## orthorhombic In3WO7 [Cmcm, #63]
HSE06 results
volume of the unit cell (Z = 4): 556.6 Å³

## CsAlO2 [I41/amd]
revTPSS results
unit cell volume: 270.1 Å³
number of formula units Z: 4

## Mg3La3Pd2In [P-62m]
PBEsol results
unit-cell volume: 218.7 Å³
number of formula units Z: 1

## Tl2Ag2ZrTe4 [C222]
r2SCAN+rVV10 results
unit cell volume: 579.8 Å³
number of atoms in the cell: 18

## orthorhombic MoRu [Pmma, #51]
HSE06 results
volume of the unit cell: 57.22 Å³
number of atoms in the cell: 4

## monoclinic Sn5Ge4 [C2/m, #12]
r²SCAN results
unit-cell volume: 3188 Å³
number of formula units Z: 12

## Sr2K2NiO2Se2 [I4/mmm]
r2SCAN+rVV10 results
volume of the conventional unit cell (18 atoms): 373.5 Å³

## rock-salt YbS [Fm-3m, #225]
r²SCAN results
conventional cell volume (Z = 4): 171.7 Å³
volume per atom: 21.46 Å³

## monoclinic AuAgPd2In [Cm, #8]
r²SCAN results
cell volume V: 173.6 Å³
number of formula units Z: 2

## orthorhombic C5H7Br2N5 [Pnma, #62]
rVV10 results
volume of the conventional unit cell (Z = 4): 885.4 Å³
volume per atom: 11.65 Å³

## orthorhombic Ni5Al3 [Cmmm, #65]
CHGNet 0.3.0 (machine-learned potential) results
remark: doubtful: it relaxed to a cell whose proportions differ from the given one's by over 8%
unit cell volume (Z = 2): 186.4 Å³
volume per atom: 11.65 Å³

## tetragonal Na3PO4 [I-42m, #121]
PBEsol results
conventional cell volume: 218.3 Å³
number of formula units Z: 2

## monoclinic BiBr [C2/m, #12]
r2SCAN+D4 results
volume of the unit cell: 597.6 Å³
number of formula units Z: 8

## monoclinic Cs2PbCl4 [C2/m, #12]
N12 results
remark: doubtful: it relaxed to a cell whose proportions differ from the given one's by over 8%
cell volume: 520.6 Å³
number of formula units Z: 2

## monoclinic BaAl2As2 [P21/c, #14]
r2SCAN+rVV10 results
unit cell volume: 516.0 Å³
number of atoms in the cell: 20

## tetragonal Mg4Ru [I4/m, #87]
r²SCAN results
unit cell volume: 186.8 Å³
number of atoms in the cell: 10
volume per atom: 18.68 Å³

## Cs3KSe6 [Cm]
PET-MAD-S 1.6 (machine-learned potential) results
volume of the unit cell: 748.8 Å³
number of atoms in the cell: 20
volume per atom: 37.44 Å³

## tetragonal Ti2CdSi [I4/mmm, #139]
r²SCAN results
conventional cell volume (32 atoms): 520.9 Å³
volume per atom: 16.28 Å³

## ZrRhSb [F-43m]
PBEsol results
unit cell volume (Z = 4): 244.2 Å³
volume per atom: 20.35 Å³

## tetragonal MgYAgAu [I4/mmm, #139]
PBEsol results
cell volume: 322.2 Å³
number of atoms in the cell: 16

## alpha-Ce3Al
LDA results
unit cell volume: 189.1 Å³
number of atoms in the cell: 8

## Cu3Au-type NbIr3
r²SCAN results
volume of the conventional unit cell (Z = 1): 59.28 Å³
volume per atom: 14.82 Å³

## monoclinic Zn2ScPd2 [C2/m, #12]
LDA results
unit cell volume: 150.1 Å³
number of formula units Z: 2
volume per atom: 15.01 Å³

## triclinic IAtCl2 [P-1, #2]
r2SCAN+D4 results
unit cell volume (8 atoms): 287.3 Å³

## orthorhombic LiFeCrF6 [Cmmm, #65]
r2SCAN+U results
cell volume: 403.9 Å³
number of atoms in the cell: 36

## Cs4SnGeI11Cl [Cm]
PBEsol results
unit cell volume: 1484 Å³
number of atoms in the cell: 36

## tetragonal NiMo8 [I4/mmm, #139]
SG4 results
volume of the conventional unit cell (Z = 2): 268.5 Å³

## TaNi6Tl [P4/mmm]
BEEF-vdW results
cell volume: 105.4 Å³
number of atoms in the cell: 8
volume per atom: 13.17 Å³

## orthorhombic Sr6Zn2Sn [Immm, #71]
r²SCAN results
volume of the unit cell (36 atoms): 1367 Å³

## RbCuGe2 [P42/mmc]
HSE06 results
remark: doubtful: two programs disagree under PBEsol
volume of the conventional unit cell: 377.4 Å³
number of atoms in the cell: 8
volume per atom: 47.17 Å³

## InBeN [Cmce]
PET-MAD-S 1.6 (machine-learned potential) results
unit-cell volume: 328.5 Å³
number of formula units Z: 8

## cubic Pt2Si [Fm-3m, #225]
PBEsol results
volume of the conventional unit cell: 182.3 Å³
number of formula units Z: 4
volume per atom: 15.19 Å³